crystal & space group & functional & volume of the conventional unit cell (hexagonal axes, 24 atoms) [Å³] & volume per atom [Å³] \\
\hline
KNa2Cu3Sb2 & R-3m & r²SCAN+rVV10 & 559.9 & 23.33 \\